DFT results

Cd2OS (#33), light: lamp, lifetime: 1, gap: HSE06, bands: semilocal by HSE06, with r2SCAN's spin-orbit correction => theoretical band-gap energy (E_g) in the PV cell 1.63 eV